Computed values

With dielectric-dependent PBE0, we obtain for Zn0.9Ta0.1O1.15 on a 4H-SiC substrate (remark: a learned potential made the glass) a calculated insulator bandgap E_g of 3.562 eV. Calculations on Y0.9Ba0.1O0.88N0.38 on a 4H-SiC substrate with dielectric-dependent PBE0 (remark: a learned potential made the glass) yield a calculated insulator bandgap E_g of 3.281 eV. Calculations on Nd0.7Al0.3O1.5 on a 4H-SiC substrate with dielectric-dependent PBE0 (remark: a learned potential made the glass; 4f levels left out) yield a calculated insulator bandgap E_g of 5.719 eV. With dielectric-dependent PBE0, we obtain for Ba0.7Nb0.3O1.45 on a 4H-SiC substrate (remark: a learned potential made the glass) a calculated insulator bandgap E_g of 5.076 eV. With dielectric-dependent PBE0, we obtain for BScO3 on a 4H-SiC substrate (remark: a learned potential made the glass) a calculated insulator bandgap E_g of 7.49 eV.